compound	symmetry	method	result
GaRuY₃	Fmmm	r2SCAN meta-GGA	elastic stiffness C11 171 GPa; elastic stiffness C12 34.4 GPa; elastic stiffness C13 32.8 GPa; elastic stiffness C22 97.6 GPa; elastic stiffness C23 41.2 GPa; elastic stiffness C33 129 GPa
Ba3Co3(TeO6)(PO4)2	P321	r2SCAN+U	elastic stiffness C11 109 GPa; elastic stiffness C12 56.2 GPa; elastic stiffness C13 74.6 GPa; elastic stiffness C33 166 GPa; elastic stiffness C44 39.9 GPa; elastic stiffness C14 6.2 GPa
Al₄AgCa	Cmcm	r2SCAN meta-GGA	elastic stiffness C44 47.2 GPa; elastic stiffness C55 57.3 GPa; elastic stiffness C66 40.5 GPa
m-Ni₄B₃	-	r2SCAN meta-GGA	elastic stiffness C44 67.9 GPa; elastic stiffness C55 100 GPa; elastic stiffness C66 130 GPa; elastic stiffness C15 22.2 GPa; elastic stiffness C25 -39.0 GPa; elastic stiffness C35 -13.1 GPa
C₁₂H₈MnN₆O₅	P1̄	r2SCAN+rVV10	elastic stiffness C45 -0.2 GPa; elastic stiffness C46 1.4 GPa; elastic stiffness C56 4.7 GPa
FePd3Au2	Cmmm	r2SCAN meta-GGA	elastic stiffness C44 76.5 GPa; elastic stiffness C55 80.1 GPa; elastic stiffness C66 35.5 GPa
IrAgF₆	R3̄	r2SCAN meta-GGA	elastic stiffness C15 5.7 GPa
InZn₂Sr₃	P4/mmm	r2SCAN meta-GGA	elastic stiffness C11 45.8 GPa; elastic stiffness C12 18.2 GPa; elastic stiffness C13 21.8 GPa; elastic stiffness C33 46.7 GPa; elastic stiffness C44 25.4 GPa; elastic stiffness C66 24.8 GPa
VY₃O₆	R3̄	r2SCAN+U	elastic stiffness C15 33.8 GPa
Ba4Ga3Ge	Pmm2	r2SCAN meta-GGA	elastic stiffness C44 14.4 GPa; elastic stiffness C55 12.3 GPa; elastic stiffness C66 25.2 GPa
NiBaN	Pnma	r2SCAN meta-GGA	elastic stiffness C44 31.0 GPa; elastic stiffness C55 28.6 GPa; elastic stiffness C66 27.5 GPa
kesterite ZnAg₂SiSe₄	-	r2SCAN meta-GGA	elastic stiffness C11 77.4 GPa; elastic stiffness C12 50.8 GPa; elastic stiffness C13 49.5 GPa; elastic stiffness C33 64.9 GPa; elastic stiffness C44 17.5 GPa; elastic stiffness C66 25.0 GPa
HfTaMo	Imma	r2SCAN meta-GGA	elastic stiffness C44 76.9 GPa; elastic stiffness C55 57.6 GPa; elastic stiffness C66 60.2 GPa
PtNbGe	Pnma	r2SCAN meta-GGA	elastic stiffness C11 271 GPa; elastic stiffness C12 187 GPa; elastic stiffness C13 125 GPa; elastic stiffness C22 269 GPa; elastic stiffness C23 186 GPa; elastic stiffness C33 310 GPa
Ba₃Si₆O₉N₄	P3	r2SCAN meta-GGA	elastic stiffness C11 209 GPa; elastic stiffness C12 61.7 GPa; elastic stiffness C13 50.8 GPa; elastic stiffness C33 124 GPa; elastic stiffness C44 51.5 GPa; elastic stiffness C14 8.3 GPa
cubic InSc₃	-	r2SCAN meta-GGA	elastic stiffness C11 112 GPa; elastic stiffness C12 42.5 GPa; elastic stiffness C44 50.8 GPa
CrMg₂O₄	C2/c	r2SCAN+U	elastic stiffness C44 101 GPa; elastic stiffness C55 101 GPa; elastic stiffness C66 112 GPa; elastic stiffness C15 10.2 GPa; elastic stiffness C25 -5.5 GPa; elastic stiffness C35 14.3 GPa
C₇H₆ClNO₄S	P1̄	r2SCAN+rVV10	elastic stiffness C45 -0.3 GPa; elastic stiffness C46 -1.5 GPa; elastic stiffness C56 -4.6 GPa
Cu5Si2S7	Cc	r2SCAN meta-GGA	elastic stiffness C44 30.3 GPa; elastic stiffness C55 49.8 GPa; elastic stiffness C66 31.1 GPa; elastic stiffness C15 12.0 GPa; elastic stiffness C25 -6.0 GPa; elastic stiffness C35 8.7 GPa
AuBa₅P₂O	Cmc2₁	r2SCAN+rVV10	elastic stiffness C44 4.0 GPa; elastic stiffness C55 24.0 GPa; elastic stiffness C66 17.2 GPa
CsCeCdSe3	Cmcm	r2SCAN+rVV10	elastic stiffness C11 58.9 GPa; elastic stiffness C12 15.3 GPa; elastic stiffness C13 12.6 GPa; elastic stiffness C22 30.1 GPa; elastic stiffness C23 9.8 GPa; elastic stiffness C33 69.1 GPa
Al(SeO4)F	C2/c	r2SCAN meta-GGA	elastic stiffness C46 3.9 GPa
Al₃PtCa₃	C2/m	r2SCAN meta-GGA	elastic stiffness C44 35.9 GPa; elastic stiffness C55 36.5 GPa; elastic stiffness C66 23.4 GPa; elastic stiffness C15 -1.1 GPa; elastic stiffness C25 8.0 GPa; elastic stiffness C35 -1.9 GPa
Ba2GaGeP	P21/m	r2SCAN+rVV10	elastic stiffness C11 43.3 GPa; elastic stiffness C12 15.2 GPa; elastic stiffness C13 25.2 GPa; elastic stiffness C22 83.7 GPa; elastic stiffness C23 19.2 GPa; elastic stiffness C33 57.1 GPa
CuC10N2H6I4Cl2	P-1	r2SCAN+rVV10	elastic stiffness C45 -2.9 GPa; elastic stiffness C46 -3.6 GPa; elastic stiffness C56 2.9 GPa
In₂IrLaTe	P4/mmm	r2SCAN+rVV10	elastic stiffness C11 186 GPa; elastic stiffness C12 21.7 GPa; elastic stiffness C13 30.3 GPa; elastic stiffness C33 142 GPa; elastic stiffness C44 19.6 GPa; elastic stiffness C66 23.7 GPa
HfTaSi2As2	P4mm	r2SCAN meta-GGA	elastic stiffness C11 270 GPa; elastic stiffness C12 89.3 GPa; elastic stiffness C13 79.6 GPa; elastic stiffness C33 313 GPa; elastic stiffness C44 77.2 GPa; elastic stiffness C66 144 GPa
TbKP₄O₁₂	P2₁	r2SCAN meta-GGA	elastic stiffness C11 106 GPa; elastic stiffness C12 20.4 GPa; elastic stiffness C13 38.2 GPa; elastic stiffness C22 102 GPa; elastic stiffness C23 34.5 GPa; elastic stiffness C33 116 GPa
NiLaSiN	P4/nmm	r2SCAN meta-GGA	elastic stiffness C11 218 GPa; elastic stiffness C12 98.6 GPa; elastic stiffness C13 107 GPa; elastic stiffness C33 283 GPa; elastic stiffness C44 80.0 GPa; elastic stiffness C66 69.2 GPa
NiCuP₂O₇	C2	r2SCAN+U and HSE06	elastic stiffness C46 13.3 GPa
AgSO₃F	P2₁	r2SCAN meta-GGA	elastic stiffness C46 -0.3 GPa
V₂Mg₂O₇	C2/c	r2SCAN meta-GGA	elastic stiffness C44 57.3 GPa; elastic stiffness C55 39.2 GPa; elastic stiffness C66 29.8 GPa; elastic stiffness C15 -8.2 GPa; elastic stiffness C25 -6.0 GPa; elastic stiffness C35 -19.4 GPa